Compound, Space group, System, Theory, Result
BaBiO₄B, "Pnma, #62", "V_O⁰, site 4c at 0.42 0.25 0.58, O-rich", r²SCAN, unrelaxed defect formation energy 3.70 eV; total moment difference (final − initial) 0.0 μB
ZrOsP, P-62m, "neutral P vacancy, site 1a at 0 0 0, P-rich", r²SCAN, unrelaxed defect formation energy 2.37 eV; total moment difference (final − initial) 0.0 μB
Ti₂ZrN, "Cmmm, #65", "V_Ti⁰, Ti-rich", r²SCAN, unrelaxed defect formation energy 4.25 eV; total moment difference (final − initial) 0.0 μB
Sr₃As₄, "Fdd2, #43", "V_Sr⁰, site 8a at 0 0 0, Sr-rich", r2SCAN+rVV10, unrelaxed defect formation energy 4.98 eV
Cr₆YGe₆, "Amm2, #38", "V_Ge⁰, site 4e at 0.5 0.16 0.51, Ge-rich", r²SCAN, unrelaxed defect formation energy 2.01 eV; total moment difference (final − initial) 0.8 μB
chalcopyrite cadmium tin diphosphide, "I4̄2d, #122", "V_Cd⁰, Cd-rich", r2SCAN+rVV10, unrelaxed defect formation energy 3.52 eV; total moment difference (final − initial) 0.0 μB
ferric phosphite (Fe₂(HPO₃)₃), "P6₃/m, #176", "V_H⁰, H-rich", r2SCAN+U, unrelaxed defect formation energy 1.76 eV; total moment difference (final − initial) 1 μB
Mn₂WB₄, "Immm, #71", "V_B⁰, site 4i at 0 0 0.43, B-rich", r²SCAN, unrelaxed defect formation energy 0.01 eV; total moment difference (final − initial) 1.5 μB
strontium metatantalate (SrTa₂O₆), "Pnma, #62", "V_Ta⁰, Ta-rich", r²SCAN, unrelaxed defect formation energy 20.07 eV; total moment difference (final − initial) 1 μB
GaMn₃C, "Pm3̄m, #221", "V_Ga⁰, Ga-rich", r²SCAN, unrelaxed defect formation energy 2.24 eV; total moment difference (final − initial) 0.4 μB
Cu₈BaP₄, "I4/m, #87", "V_P⁰, P-rich", r²SCAN, unrelaxed defect formation energy 2.19 eV; total moment difference (final − initial) 0.0 μB
Al₂GaAs₃, "Cc, #9", "V_As⁰, site 4a at 0.37 0.42 0.12, As-rich", r²SCAN, unrelaxed defect formation energy 4.52 eV; total moment difference (final − initial) 1 μB
CaGe, "Cmcm, #63", "V_Ge⁰, Ge-rich", r²SCAN, unrelaxed defect formation energy 2.06 eV
Al₂Ba₃N₄, "Pnna, #52", "V_Ba⁰, site 8e at 0.12 0.16 0.41, Ba-rich", r²SCAN, unrelaxed defect formation energy 5.28 eV; total moment difference (final − initial) 0.0 μB
NbFeGe, Amm2, "neutral Fe vacancy, site 4e at 0.5 0.13 0.71, Fe-rich", r²SCAN, unrelaxed defect formation energy 1.21 eV; total moment difference (final − initial) 2.9 μB
Ga₃Sr₃Ge₂SbO₁₄, "P321, #150", "V_Sb⁰, Sb-rich", r²SCAN, unrelaxed defect formation energy 14.31 eV; total moment difference (final − initial) 1 μB